DFT results

compound; symmetry; method; result
monoclinic WSnY₄S₂; P2/m, #10; WC; cell volume (Z = 1) 182.7 Å³
NiAs-type BiPt; -; r²SCAN; "cell volume 92.10 Å³; number of formula units Z 2"
monoclinic Sn₃PbO₈; P2, #3; r²SCAN; "cell volume 148.1 Å³; number of atoms in the cell 12"
MgScZnNi; F-43m; HISS; cell volume (Z = 4) 259.3 Å³
orthorhombic ordered In₀.₇₅Al₀.₂₅P; I2₁2₁2₁, #24; GGA-PBEsol; "cell volume 766.5 Å³; number of atoms in the cell 32"
Al3In2P4Sb; P1; HISS; "cell volume (10 atoms) 236.6 Å³; volume per atom 23.66 Å³"
CaSnO2S; P4mm; AM05; "cell volume (Z = 1) 85.44 Å³; volume per atom 17.09 Å³"
orthorhombic NbWTe₄; Amm2, #38; r2SCAN+rVV10; "cell volume (Z = 2) 317.8 Å³; volume per atom 26.48 Å³"
trigonal In₂Mg₂S₂Se₃; P3̄m1, #164; r2SCAN+D3(BJ)-ATM; cell volume (Z = 1) 219.3 Å³
Li2MgTiO4; P2/c; r²SCAN; "cell volume (16 atoms) 142.1 Å³; volume per atom 8.880 Å³"
MnTe; Cmc21; HSE06; cell volume (8 atoms) 259.6 Å³
orthorhombic VTa₂; Cmmm, #65; r2SCAN+rVV10; "cell volume 498.0 Å³; number of atoms in the cell 30"
cubic Fe₃Si; Pm3̄m, #221; GGA-PBE; cell volume (Z = 1) 45.54 Å³
ZrNbSi3Se; Cmcm; r²SCAN; "cell volume 409.7 Å³; number of atoms in the cell 24"
rhombohedral HfSc₄N₄; R3̄m, #166; r²SCAN; "cell volume (hexagonal axes, Z = 3) 349.3 Å³; volume per atom 12.94 Å³"
orthorhombic CoO₂H; Pnma, #62; r2SCAN+U; "cell volume 113.1 Å³; number of formula units Z 4"
Na2CuMgF6; P21/c; r²SCAN; "cell volume 225.8 Å³; number of atoms in the cell 20"
NaC2N3; Pnma; r2SCAN+rVV10; "cell volume 327.1 Å³; number of formula units Z 4"
Ta4VRe6Si; Amm2; PET-MAD-S 1.6 (machine-learned potential); "cell volume 368.2 Å³; number of formula units Z 2; volume per atom 15.34 Å³"
rhombohedral ordered In₀.₂₅Ga₀.₇₅P₀.₂₅Sb₀.₇₅; R3m, #160; r²SCAN; "cell volume (hexagonal axes) 671.6 Å³; number of atoms in the cell 24"
cubic ordered HgTe₀.₂₅S₀.₇₅; P4̄3m, #215; Stillinger-Weber (force field); "cell volume 216.4 Å³; number of atoms in the cell 8"
triclinic Zr₇P₄O₈; P1̄, #2; r²SCAN; "cell volume 306.9 Å³; number of formula units Z 1"
monoclinic InSc₂Mg; C2/m, #12; r²SCAN; "cell volume (Z = 2) 179.5 Å³; volume per atom 22.43 Å³"
monoclinic SnPb₂CdTe₃S; Pm, #6; r²SCAN; "cell volume 248.3 Å³; number of atoms in the cell 8; volume per atom 31.04 Å³"